Calculated properties

YPd2In2 [P21/m, no. 11] by r²SCAN → worst-axis resistivity scaling figure of merit ρ_0 × λ 44.6 ×10⁻¹⁶ Ω m²
MgMnGa4Se8 [C2, no. 5] by r2SCAN+rVV10 → energy separation to the next valence band of the same spin 0.05 eV
HfNi5Si [P4/mmm] by r²SCAN → interband part of Im ε(ω) at a photon energy of 0.5 eV 15, interband part of Im ε(ω) at a photon energy of 0.75 eV 19, interband part of Im ε(ω) at a photon energy of 1 eV 27, interband part of Im ε(ω) at a photon energy of 1.25 eV 36, interband part of Im ε(ω) at a photon energy of 1.5 eV 42, interband part of Im ε(ω) at a photon energy of 2 eV 34
(201)-oriented Sc4ZrO surface [C2/c, no. 15] by r²SCAN → specific surface energy 1.4 J/m^2
AgIn4AlSe8 [P-42m, no. 111] by r2SCAN and r2SCAN+rVV10 → highest LO frequency of the IR-active modes 370 cm⁻¹
MgNpCl6 [R-3, no. 148] by r2SCAN+rVV10 → valence-band hole effective mass within the ab plane 18 m0, hole effective mass along the c axis 7.9 m0
Nb3C2 [P4/mbm, no. 127] by r²SCAN → N(E) within ~0.4 eV of E_F 0.429 states/eV per atom
Al6P2As3Sb [P3m1, no. 156] by r²SCAN (remark: without LO-TO splitting) → highest phonon wavenumber at q = 0 (without LO–TO splitting) 449 cm⁻¹